Compound, Space group, Theory, Result
orthorhombic Ge2SeS, Pmc2_1, r²SCAN+rVV10 and r²SCAN, C44 18.5 GPa; C55 20.3 GPa; C66 40.4 GPa
Mg5Sn2, Ibam, r2SCAN, C44 20.7 GPa; C55 9.1 GPa; C66 10.9 GPa
orthorhombic NbVCr, Imma, r2SCAN, C11 324 GPa; C12 139 GPa; C13 143 GPa; C22 310 GPa; C23 154 GPa; C33 298 GPa
cubic MgNi6ZnN2, Fm-3m, r2SCAN, C11 345 GPa; C12 131 GPa; C44 55.4 GPa
MgNi2, Fd-3m, r2SCAN, C11 214 GPa; C12 101 GPa; C44 83.6 GPa
TaPt8, I4/mmm, r2SCAN, C11 391 GPa; C12 192 GPa; C13 235 GPa; C33 362 GPa; C44 114 GPa; C66 70.4 GPa
orthorhombic Ta2Sb2S7, Imm2, r²SCAN+rVV10, C44 14.9 GPa; C55 22.7 GPa; C66 36.1 GPa
triclinic Sn(IO3)4, P-1, r²SCAN+rVV10, C24 -12.2 GPa; C25 1.7 GPa; C26 -3.8 GPa; C34 -13.8 GPa; C35 -5.5 GPa; C36 -1.7 GPa
cubic Bi12GaO20, I23, r2SCAN, C11 123 GPa; C12 28.6 GPa; C44 20.4 GPa
C3H4N3ORbS3, P-1, r²SCAN+rVV10, C11 21.0 GPa; C12 12.7 GPa; C13 12.0 GPa; C22 51.7 GPa; C23 13.1 GPa; C33 38.3 GPa
orthorhombic NdCoGa, Pnma, r2SCAN, C11 131 GPa; C12 31.9 GPa; C13 50.2 GPa; C22 146 GPa; C23 46.2 GPa; C33 106 GPa
tetragonal Hf5Mn4Co, P4/mmm, r2SCAN, C11 249 GPa; C12 60.0 GPa; C13 82.1 GPa; C33 176 GPa; C44 53.6 GPa; C66 49.0 GPa